According to CHGNet 0.3.0+D3(BJ) (machine-learned potential), SnZnKRb (P21/m) (+1.2% isotropic strain within the (001) plane) (remark: doubtful: it relaxed to a cell whose proportions differ from the given one's by over 8%) has a lowest Γ-point phonon frequency excluding acoustic modes (imaginary reported as negative) of -66.41 1/cm.

At the PBEsol level, AlCo2Si (P4/mmm) shows a lowest Γ-point phonon frequency excluding acoustic modes (imaginary reported as negative) of 192.0 1/cm.